Calculated properties

According to r²SCAN, Ag_{i}^0 in Ag4 Cu3 (space group #160) (supercell of 28 atoms) has a greatest distance moved by any host atom of 2.795 angstrom.

At the r²SCAN level, a neutral O interstitial in Mg3Y3IrCuZn (space group P3) (27-atom cell) shows a greatest distance moved by any host atom of 0.231 angstrom.

According to r²SCAN, a neutral He interstitial in Ag5Pb2O6 (space group P-31m) (39-atom cell) has a greatest distance moved by any host atom of 0.935 angstrom.

At the GGA-PBEsol level, B_{i}^0 in Co6 Ni1 Si7 (space group #12) (supercell of 28 atoms) shows a greatest distance moved by any host atom of 0.841 angstrom.

At the r²SCAN level, Cu_{i}^0 in Ag1 Cu8 Se6 (space group #148) (supercell of 30 atoms) shows a greatest distance moved by any host atom of 0.223 angstrom.